crystal, symmetry, method, cohesive energy Ec including the spin-orbit interaction [eV per atom]
pyrochlore iridate Ir2Y2O7, -, r2SCAN, 6.04
Dion–Jacobson layered perovskite Ta3Ca2RbO10, -, r2SCAN, 6.63
IrVP, "Pnma, #62", r2SCAN, 5.60
TaTi2, "P-1, #2", r2SCAN, 5.54
CuTa2O6, Imm2, r2SCAN, 6.50
WTaRbO6, "Imma, #74", r2SCAN, 6.34